DFT results

Cs4Li2PBi (Amm2); GGA-PBEsol; unit cell volume: 617.3 Å³; number of formula units Z: 2; volume per atom: 38.58 Å³
Mn2FeNi6 (C2/m); r²SCAN; unit cell volume (Z = 2): 206.1 Å³
Hf2Zr7InC8Sb (P3m1); r²SCAN; unit cell volume: 279.7 Å³; number of formula units Z: 1; volume per atom: 14.72 Å³
Fe3Pd (Pm-3m); SevenNet-l3i5 (machine-learned potential) (remark: not the ground state); unit cell volume: 52.14 Å³; number of atoms in the cell: 4
Ta3Co2In3 (P-62m); HSE; unit cell volume: 137.5 Å³; number of atoms in the cell: 8; volume per atom: 17.19 Å³
Pt (Fm-3m); GGA-PBE; unit cell volume: 62.47 Å³; number of atoms in the cell: 4
Co4N (Pm-3m); rVV10; unit cell volume: 52.68 Å³; number of formula units Z: 1; volume per atom: 10.54 Å³
ZrTi3Mn2 (P4/mmm); AM05; unit cell volume: 89.97 Å³; number of atoms in the cell: 6
Y2Mn4GaGe3 (Amm2); r²SCAN; unit cell volume (20 atoms): 362.0 Å³
Ti4CN2 (Cmmm); r²SCAN; unit cell volume (14 atoms): 154.0 Å³
Li6TaBiO8 (Fmm2); GGA-PBEsol; unit cell volume (Z = 8): 1248 Å³
GaAlBN3 (P63mc); PBE+D3(BJ); unit cell volume: 160.5 Å³; number of atoms in the cell: 12
AlAg (P4/nmm); GGA-PBEsol; unit cell volume (Z = 2): 65.08 Å³
Mg16ZnAl12 (Cm); r²SCAN; unit cell volume: 1128 Å³; number of formula units Z: 2; volume per atom: 19.45 Å³
MgZn3O4 (Pm); GGA-PBE; unit cell volume: 98.34 Å³; number of formula units Z: 1; volume per atom: 12.29 Å³
PdHfO4 (P21/c); r²SCAN; unit cell volume (Z = 2): 139.4 Å³
CsNaB2Br8 (P-3); r2SCAN+rVV10; unit cell volume: 345.7 Å³; number of formula units Z: 1; volume per atom: 28.81 Å³
LuNb3O6 (R-3); r²SCAN; unit cell volume (hexagonal axes, Z = 6): 858.6 Å³
MgTi2Co3 (P4/mmm); r²SCAN; unit cell volume: 80.88 Å³; number of formula units Z: 1
CuNCl (P-3m1); r2SCAN+D3; unit cell volume: 111.0 Å³; number of formula units Z: 2
MgTiPd2 (Fm-3m); r²SCAN; unit cell volume: 250.2 Å³; number of formula units Z: 4; volume per atom: 15.64 Å³
La4P4SeS3 (Pmn21); HSE; unit cell volume: 560.5 Å³; number of formula units Z: 2; volume per atom: 23.35 Å³
BaBiPO6 (P312); DFT-LDA; unit cell volume: 129.5 Å³; number of atoms in the cell: 9
cubic boron phosphide; AM05; unit cell volume (Z = 4): 94.13 Å³; volume per atom: 11.77 Å³